Crystal & Symmetry & Case & Method & Remark & Total magnetic moment per atom [μB/atom] \\
\hline
Cu$_3$Rh$_2$Pt & P3m1, No. 156 & on the lattice of Ru3Rh2Pt & mBEEF & - & 0.21 \\
TaNb$_2$Te$_2$Se$_4$ & P3m1, No. 156 & - & r²SCAN+rVV10 & - & 0.00 \\
CaLaBiFeO$_6$ & Pc, No. 7 & - & r²SCAN+U & - & 0.41 \\
Pt$_3$Ni & R$\bar{3}$m, No. 166 & (11$\bar{2}$0) slab, 6.8 Å film & r2SCAN meta-GGA & - & 0.44 \\
Ru$_3$Si & Fm$\bar{3}$m, No. 225 & - & DFT-LDA & - & 0.27 \\
TiCoNiAl & F$\bar{4}$3m, No. 216 & - & GGA-PBEsol & - & 0.04 \\
NiCo4Ge2 & R-3m & - & HISS & - & 1.05 \\
Zn$_5$Co$_2$O$_8$ & Cm, No. 8 & - & r²SCAN+U & - & 0.00 \\
Li$_2$CuRhO$_4$ & P2/m, No. 10 & - & r2SCAN meta-GGA & - & 0.00 \\
CuFeP$_2$O$_7$ & P1, No. 1 & - & r²SCAN+U & - & 0.00 \\
TlCaCrF6 & Imma & - & r²SCAN+U & - & 0.33 \\
Rb3Cu2F7 & I4/mmm & - & r2SCAN meta-GGA & - & 0.00 \\
LaNiGeN & P4/nmm, No. 129 & - & r2SCAN meta-GGA & - & 0.00 \\
MnFePtNi & Pmmm, No. 47 & at 3 GPa & BLYP & - & 0.00 \\
FeNiF$_6$ & R$\bar{3}$, No. 148 & on the lattice of FePdF6 & r2SCAN meta-GGA & doubtful: the cells may be in different spin or electronic states, so their differences needn't come from the stated change & 0.75 \\
Hf$_8$C$_3$N$_2$ & C2/m, No. 12 & - & r2SCAN meta-GGA & - & 0.00 \\
NiRhCu & P21/m & - & r2SCAN meta-GGA & - & 0.45 \\
SrCoGe$_3$ & Cmmm, No. 65 & - & r2SCAN meta-GGA & - & 0.00 \\
HfMoFe$_4$Ga$_2$ & P4/mmm, No. 123 & - & r2SCAN meta-GGA & - & 0.00 \\
TlBi16Mg7O48 & Fmmm & - & GGA-PBEsol & - & 0.00 \\
LiSiB & P6$_3$mc, No. 186 & - & r2SCAN meta-GGA & - & 0.00 \\
Ca4AuSb3 & P21/m & - & r2SCAN meta-GGA & - & 0.00 \\
Nb$_2$FeP & P2$_1$/m, No. 11 & - & r2SCAN meta-GGA & - & 0.00 \\
Mn$_3$Fe & P2$_1$/m, No. 11 & - & r2SCAN meta-GGA & - & 0.00 \\